Simulation summary

With GGA-PBEsol, we obtain for CuGeP2 (I-42d) a volume of the conventional unit cell of 294.2 Å³ and a number of formula units Z of 4.

With r²SCAN, we obtain for Ag2CuPuO6 (C2/m) a volume of the conventional unit cell of 262.0 Å³ and a number of atoms in the cell of 20.

Calculations on Ir2InB (Cmcm) with GGA-PBEsol yield a volume of the conventional unit cell of 217.8 Å³ and a number of atoms in the cell of 16.

With GGA-PBEsol, we obtain for MnRh2SO8 (P2/m) (remark: doubtful) a volume of the conventional unit cell of 111.2 Å³ and a number of formula units Z of 1.

Calculations on Hf2Te2SeS7 (P1) with rVV10 yield a volume of the conventional unit cell of 294.7 Å³ and a number of atoms in the cell of 12.

With r2SCAN+rVV10, we obtain for H4Si2C2OF2 (Imm2) a volume of the conventional unit cell of 235.6 Å³ and a number of formula units Z of 2.

Calculations on MgRhSi (P4/nmm) with r²SCAN yield a volume of the conventional unit cell of 97.68 Å³, a number of atoms in the cell of 6 and a volume per atom of 16.28 Å³.

Calculations on Al2SeSCl2 (Pm) with rev-vdW-DF2 yield a volume of the conventional unit cell (Z = 1) of 147.7 Å³.

Calculations on Ni6Zn8Ga (R-3) with GGA-PBEsol yield a volume of the conventional unit cell (hexagonal axes, 45 atoms) of 598.8 Å³.

Calculations on hexagonal diamond Si (P63/mmc) with PET-MAD-S 1.6 (machine-learned potential) yield a volume of the conventional unit cell (4 atoms) of 80.84 Å³ and a volume per atom of 20.21 Å³.

Calculations on La2PtAu3Ge4 (P-4m2) with r²SCAN yield a volume of the conventional unit cell of 207.0 Å³ and a number of formula units Z of 1.

Calculations on Hf3AuCu2 (P4/mmm) with SevenNet-l3i5 (machine-learned potential) yield a volume of the conventional unit cell of 108.1 Å³ and a number of atoms in the cell of 6.